DFT results

With r2SCAN+rVV10, we obtain for a-Sn<sub>0.45</sub>Al<sub>0.28</sub>In<sub>0.27</sub>O<sub>1.725</sub> (remark: a learned potential made the glass) a density of 5.90 g/cm³.